Calculated properties

crystal & symmetry & method & result \\
\hline
β-Sn3N4 & P63/m, #176 & DFT-PBE & volume of the conventional unit cell (14 atoms) 243.8 Å³; volume per atom 17.41 Å³ \\
InAlN2 & P-4m2, #115 & DFT-PBEsol & unit cell volume 51.06 Å³; number of atoms in the cell 4 \\